Simulation summary

[GGA-PBEsol] Ga3Pt2 in P-3m1, trigonal: bulk resistivity at room temperature = 15.5 micro-ohm cm
[r2SCAN meta-GGA] NiAs-type titanium monoantimonide: bulk resistivity at room temperature = 35.8 micro-ohm cm
[GGA-PBEsol] Nb2MoN3 in P-6m2, hexagonal: bulk resistivity at room temperature = 43.4 micro-ohm cm
[GGA-PBEsol] Al2RhIr in P4/mmm, tetragonal, superlattice with a 2 + 2 repeat: bulk resistivity at room temperature = 4.9 micro-ohm cm